Computed values

formula & theory & dysprosium phonon band centre [1/cm] & ruthenium phonon band centre [1/cm] & oxygen phonon band centre [1/cm] \\
\hline
pyrochlore Dy$_{2}$Ru$_{2}$O$_{7}$ & r²SCAN & 124 & 246 & 443 \\